First-principles data

With r²SCAN with HSE06 band edges, we obtain for an oxygen-site vacancy in rhombohedral Al₃O₃N (R-3m) a charge-state transition level (+/2+) referenced to the VBM of 2.16 eV, a charge-state transition level (+/2+) under the CBM of 3.69 eV, a charge-state transition level (0/+) referenced to the VBM of 2.59 eV, a charge-state transition level (0/+) under the CBM of 3.27 eV, a charge-state transition level (-/0) referenced to the VBM of 5.69 eV and a charge-state transition level (-/0) under the CBM of 0.16 eV.
With r²SCAN with HSE06 band edges, we obtain for a samarium-for-copper substitution in rhombohedral Cu₄Zr₇S₁₆ (R3m) (site 3a: 0 0 0.29) (remark: further charges may be stable; 4f levels left out) a charge-state transition level (+/2+) referenced to the VBM of 1.06 eV, a charge-state transition level (+/2+) under the CBM of 0.03 eV, a charge-state transition level (0/+) referenced to the VBM of 1.08 eV and a charge-state transition level (0/+) under the CBM of 0.01 eV.
Calculations on the oxygen self-interstitial in monoclinic La₃SbO₃ (C2/m) with r²SCAN with HSE06 band edges (remark: further charges may be stable) yield a charge-state transition level (-/0) referenced to the VBM of 0.01 eV, a charge-state transition level (-/0) under the CBM of 1.29 eV, a charge-state transition level (2-/-) referenced to the VBM of 0.03 eV and a charge-state transition level (2-/-) under the CBM of 1.27 eV.
With hybrid DFT (HSE06), we obtain for a silver-site vacancy in beta-silver vanadium trioxide (Cm) (site 2a: 0.3 0 0.91) (remark: further charges may be stable) a charge-state transition level (-/0) referenced to the VBM of 0.47 eV and a charge-state transition level (-/0) under the CBM of 2.38 eV.
With DD-RSH-CAM, we obtain for a palladium antisite on the zinc site in rhombohedral ZnPdF₆ (R-3) (remark: further charges may be stable) a charge-state transition level (+/2+) referenced to the VBM of 1.85 eV, a charge-state transition level (+/2+) under the CBM of 4.87 eV, a charge-state transition level (0/+) referenced to the VBM of 3.26 eV, a charge-state transition level (0/+) under the CBM of 3.46 eV, a charge-state transition level (-/0) referenced to the VBM of 5.91 eV and a charge-state transition level (-/0) under the CBM of 0.81 eV.
Calculations on the hydrogen interstitial in orthorhombic KTaP₂O₆(P₂O₇) (P2₁2₁2₁) with r²SCAN with HSE06 band edges yield a charge-state transition level (0/+) referenced to the VBM of 3.95 eV and a charge-state transition level (0/+) under the CBM of 1.48 eV.
With hybrid DFT (HSE06), we obtain for an iridium-for-tantalum substitution in B-ditantalum pentoxide a charge-state transition level (2+/3+) referenced to the VBM of 0.34 eV, a charge-state transition level (2+/3+) under the CBM of 4.36 eV, a charge-state transition level (+/2+) referenced to the VBM of 0.62 eV, a charge-state transition level (+/2+) under the CBM of 4.09 eV, a charge-state transition level (0/+) referenced to the VBM of 1.52 eV and a charge-state transition level (0/+) under the CBM of 3.18 eV.
With hybrid DFT (HSE06), we obtain for a carbon-for-oxygen substitution next to a carbon-for-oxygen substitution in bixbyite diindium trioxide (Ia-3) (remark: C_O–C_O(+8) is lower with its parts further apart; C_O–C_O(+8) may not be converged; C_O–C_O(+6) may not be converged; a level of C_O–C_O may be missing) a charge-state transition level (6+/8+) referenced to the VBM of 0.35 eV and a charge-state transition level (6+/8+) under the CBM of 2.25 eV.
Calculations on Se vacancy in AgCuAl2Se4 (I-42m) with hybrid DFT (HSE06) yield a charge-state transition level (0/2+) referenced to the VBM of 0.31 eV, a charge-state transition level (0/2+) under the CBM of 1.44 eV, a charge-state transition level (-/0) referenced to the VBM of 1.12 eV and a charge-state transition level (-/0) under the CBM of 0.62 eV.
Calculations on an yttrium antisite on the magnesium site in orthorhombic YMgAlSe₄ (Imma) with hybrid DFT (HSE06) yield a charge-state transition level (0/+) referenced to the VBM of 1.37 eV and a charge-state transition level (0/+) under the CBM of 0.02 eV.
Calculations on Co on Zn's site in ZnTe (P63mc) (site 2b at 1/3 2/3 0.12) with hybrid DFT (HSE06) (remark: further charges may be stable) yield a charge-state transition level (-/0) referenced to the VBM of 1.55 eV and a charge-state transition level (-/0) under the CBM of 0.78 eV.
With PBE0, we obtain for a carbon-for-oxygen substitution next to the lithium interstitial in monoclinic hafnium(IV) oxide (remark: C_O–Li_i(+5) may not be converged) a charge-state transition level (+/5+) referenced to the VBM of 3.01 eV.
Calculations on a molybdenum-for-vanadium substitution in columbite-type zinc metavanadate with hybrid DFT (HSE06) yield a charge-state transition level (0/+) referenced to the VBM of 2.49 eV and a charge-state transition level (0/+) under the CBM of 1.02 eV.
With r²SCAN with HSE06 band edges, we obtain for a zinc-site vacancy in orthorhombic Dy₂ZnS₄ (Pnma) (remark: 4f levels left out) a charge-state transition level (3+/4+) referenced to the VBM of 0.15 eV, a charge-state transition level (3+/4+) under the CBM of 3.17 eV, a charge-state transition level (2+/3+) referenced to the VBM of 0.19 eV, a charge-state transition level (2+/3+) under the CBM of 3.13 eV, a charge-state transition level (-/2+) referenced to the VBM of 0.70 eV and a charge-state transition level (-/2+) under the CBM of 2.62 eV.
Calculations on a sulfur antisite on the tellurium site in monoclinic ordered SnTe₀.₅S₁.₅ (C2/m) with DD-RSH-CAM (remark: further charges may be stable) yield a charge-state transition level (0/2+) referenced to the VBM of 0.15 eV and a charge-state transition level (0/2+) under the CBM of 1.08 eV.
With DFT (r2SCAN), we obtain for a nitrogen-for-oxygen substitution next to a phosphorus-for-silicon substitution in hafnon (hafnium(IV) silicate) a charge-state transition level (+/2+) referenced to the VBM of -0.09 eV, a charge-state transition level (0/+) referenced to the VBM of 0.93 eV and a charge-state transition level (2-/0) referenced to the VBM of 5.33 eV.
With hybrid DFT (HSE06), we obtain for a gallium-for-silicon substitution next to the hydrogen interstitial in zincblende Si₀.₅Ge₀.₅ (compositionally ordered alloy) a charge-state transition level (2-/0) referenced to the VBM of 1.05 eV and a charge-state transition level (2-/0) under the CBM of 0.05 eV.
With hybrid DFT (HSE06), we obtain for C vacancy in C6H5Cl2NaO4S (P21/c) (site 4e at 0.42 0.07 0.75) a charge-state transition level (0/+) referenced to the VBM of 0.19 eV and a charge-state transition level (0/+) under the CBM of 4.60 eV.
With DD-RSH-CAM, we obtain for an aluminum-for-magnesium substitution in tetragonal ordered Mg₀.₈Cd₀.₂S (I-4m2) (4e site (0, 0, 0.4)) a charge-state transition level (0/+) referenced to the VBM of 4.64 eV, a charge-state transition level (0/+) under the CBM of 0.09 eV, a charge-state transition level (-/0) referenced to the VBM of 4.65 eV and a charge-state transition level (-/0) under the CBM of 0.07 eV.
With hybrid DFT (HSE06), we obtain for a fluorine-for-oxygen substitution in tetragonal praseodymium oxytelluride (I4/mmm) (remark: 4f levels left out) a charge-state transition level (0/+) referenced to the VBM of 2.29 eV and a charge-state transition level (0/+) under the CBM of 0.07 eV.
With DD-RSH-CAM, we obtain for the hafnium self-interstitial in tetragonal ordered Hf₀.₇₅Ti₀.₂₅O₂ (I-42m) a charge-state transition level (3+/4+) referenced to the VBM of 4.07 eV and a charge-state transition level (3+/4+) under the CBM of 2.21 eV.
With hybrid DFT (HSE06), we obtain for Ge on Si's site next to S on Si's site in diamond cubic Si (Fd-3m) a charge-state transition level (+/2+) referenced to the VBM of 0.52 eV, a charge-state transition level (+/2+) under the CBM of 0.63 eV, a charge-state transition level (0/+) referenced to the VBM of 0.96 eV and a charge-state transition level (0/+) under the CBM of 0.19 eV.
With r²SCAN with HSE06 band edges, we obtain for an oxygen-for-arsenic substitution in orthorhombic BeSnAsP (I2₁2₁2₁) a charge-state transition level (0/+) referenced to the VBM of 0.17 eV, a charge-state transition level (0/+) under the CBM of 1.21 eV, a charge-state transition level (-/0) referenced to the VBM of 0.23 eV, a charge-state transition level (-/0) under the CBM of 1.15 eV, a charge-state transition level (2-/-) referenced to the VBM of 1.21 eV and a charge-state transition level (2-/-) under the CBM of 0.17 eV.
In experiments on Ge (diamond, Fd-3m), the defect level below the conduction band is 0.0096 eV (for Sb, donor) and the defect level below the conduction band is 0.01 eV (for Sb, donor). Calculations on substitutional antimony in type-II clathrate germanium (32e site (0.22, 0.22, 0.22)) with hybrid DFT (HSE06) (remark: further charges may be stable) yield a charge-state transition level (0/+) referenced to the VBM of 1.40 eV and a charge-state transition level (0/+) under the CBM of 0.02 eV.